| formula | symmetry | method | position of the strongest infrared absorption band [cm^-1] | intensity of the strongest infrared line [km/mol] | sum of infrared (IR) band intensities [km/mol] | maximum polar LO phonon wavenumber [cm^-1] |
|---|---|---|---|---|---|---|
| monoclinic strontium calcium telluride SrCa5Te6 | C2/m | r2SCAN+rVV10 and r2SCAN | 158 | 878 | 2985 | 224 |